DFT results

According to r2SCAN, DyZrSn (No. 129) (remark: 4f moments left out) has a total spin moment per formula unit of 0.00 μB.
At the r2SCAN+rVV10 level, Fe2Nb5VSe20 (Pm) (remark: the magnetic order is undecided) shows a total spin moment per formula unit of 0.00 μB.
According to r2SCAN+rVV10, CuSn₂Sb₃ (No. 119) has a total moment μ_tot of 0.00 μB per formula unit.
At the r2SCAN+rVV10 level, MAB phase manganese aluminum boride shows a net moment per formula unit of 0.00 μB.
According to r2SCAN, KLiIn (No. 121) has a net moment of 0.00 μB/formula unit.
According to LDA, TiNb₂Pb (No. 131) has a net moment of 0.00 μB/formula unit.
At the r2SCAN+rVV10 level, Cs₃BAs₂ (No. 15) shows a total spin moment of 0.00 μB per formula unit.
According to r2SCAN, KEuW₂O₈ (No. 15) has a magnetic moment of 0.00 μB/formula unit.